Calculated properties

Ta4GeC2Sb (P-6m2, #187)
functional: DFT-r2SCAN
ηQ(Sb): 0.00
size of the Sb NMR quadrupolar coupling CQ: 120 MHz
highest-frequency Sb NQR line: 36.1 MHz

YPdAuAg (I-4m2, #119)
functional: DFT-r2SCAN
density of states within about 0.4 eV of the Fermi energy: 0.432 states/eV per atom

NdZnIn (P63/mmc, #194)
functional: DFT-r2SCAN
average Bader charge of Nd: 1.39 e
average Bader charge of Zn: -0.49 e
average Bader charge of In: -0.89 e

CuHgSeBr (Pmma), O on Br's site, site 2e at 0.25 0 0.49, in equilibrium with the phases into which the crystal would decompose
functional: r2SCAN+rVV10 with HSE06 band edges
remark: further charges may be stable
ΔEf(q = +1) with the Fermi energy at the VBM: 2.71 eV
ΔEf(q = 0) with the Fermi energy at the VBM: 1.76 eV
ΔEf(q = -1) with the Fermi energy at the VBM: 2.21 eV

La6As3SeS2 (C2/m, #12)
functional: r2SCAN+rVV10
EFG Vzz (Se): -1.73 ×10²¹ V/m²
ηQ(Se): 0.41
EFG Vzz (S): -0.70 ×10²¹ V/m²
ηQ(S): 0.12
size of the S NMR quadrupolar coupling CQ: 1.18 MHz
highest-frequency S NQR line: 0.589 MHz

SnPbSi4CGe5 (R3), +2.4% biaxial strain in the (0001) plane
functional: DFT-PBEsol
density of states within about 0.4 eV of the Fermi energy: 0.207 states/eV per atom
strain energy per atom: 10.23 meV atom⁻¹
direction-averaged in-plane stress σip (positive for tension): 3.258 GPa

InAl2NAs2 (Cm, #8)
functional: DFT-PBEsol
lowest q = 0 optical phonon frequency ν_opt (minus sign if imaginary): 60.58 cm⁻¹

HfPdPt2 (P4/mmm, #123)
functional: DFT-r2SCAN
density of states at the Fermi level: 0.084 per eV per atom

CaTm3HO2F6 (P21/m, #11)
functional: DFT-r2SCAN
bulk modulus B: 102 GPa

ThSi2-type plutonium disilicide
functional: DFT-r2SCAN
worst-axis ρ0λ: 54.4 ×10⁻¹⁶ Ω m²

Nb2VMn (Fm-3m)
functional: DFT (LDA)
lowest q = 0 optical phonon frequency ν_opt (minus sign if imaginary): 230.4 cm⁻¹

Sr2SiSe4 (Pnma)
functional: r2SCAN+rVV10
⟨V_Bader⟩(Sr): 20.3 Å^3
⟨V_Bader⟩(Si): 8.4 Å^3
⟨V_Bader⟩(Se): 42.2 Å^3